Computed values

| Compound | Symmetry | Theory | Result |
|---|---|---|---|
| MnCl3 | C2/c | r2SCAN+U+rVV10 | volume of the conventional unit cell (32 atoms) 740.8 Å³ |
| BaVO3Br | No. 62 | DFT (r2SCAN) | volume of the conventional unit cell 431.5 Å³; number of atoms in the cell 24 |
| CsKSb | No. 166 | r2SCAN+rVV10 | unit cell volume (hexagonal axes, Z = 6) 810.5 Å³; volume per atom 45.03 Å³ |
| Ba2CeCrS6 | P4/mmm | DFT (PBEsol) | unit cell volume (Z = 1) 249.2 Å³; volume per atom 24.92 Å³ |